compound	symmetry	functional	remark	result
monoclinic VMg2O3	C2/m	r²SCAN+U	without scattering by spins	κ_ph,a (300 K, r2SCAN+U BTE) 26.48 W/m·K; lattice thermal conductivity along the b axis at 300 K (BTE, r2SCAN+U) 21.82 W/m·K; κ_L along c at 300 K (r2SCAN+U, phonon BTE) 26.36 W/m·K; maximum directional κ_L at 300 K from the r2SCAN+U phonon Boltzmann transport equation 27.16 W/m·K; directionally averaged isotopically pure lattice thermal conductivity κ_lat at 300 K from the Boltzmann transport equation with r²SCAN+U 25.66 W/m·K
orthorhombic Pt3ZnO6	Cmmm	r²SCAN+U	-	κ_ph,a (300 K, r2SCAN+U BTE) 22.21 W/m·K; lattice thermal conductivity along the b axis at 300 K (BTE, r2SCAN+U) 16.47 W/m·K; κ_L along c at 300 K (r2SCAN+U, phonon BTE) 27.72 W/m·K; maximum directional κ_L at 300 K from the r2SCAN+U phonon Boltzmann transport equation 27.72 W/m·K; r2SCAN+U BTE phonon MFP at 50% thermal conductivity accumulation at 300 K 119.5 nm; directionally averaged isotopically pure lattice thermal conductivity κ_lat at 300 K from the Boltzmann transport equation with r²SCAN+U 22.48 W/m·K
α-FeSO4	-	r²SCAN+U	without scattering by spins	κ_ph,a (300 K, r2SCAN+U BTE) 6.83 W/m·K; lattice thermal conductivity along the b axis at 300 K (BTE, r2SCAN+U) 4.98 W/m·K; κ_L along c at 300 K (r2SCAN+U, phonon BTE) 4.97 W/m·K; maximum directional κ_L at 300 K from the r2SCAN+U phonon Boltzmann transport equation 6.83 W/m·K; directionally averaged isotopically pure lattice thermal conductivity κ_lat at 300 K from the Boltzmann transport equation with r²SCAN+U 5.62 W/m·K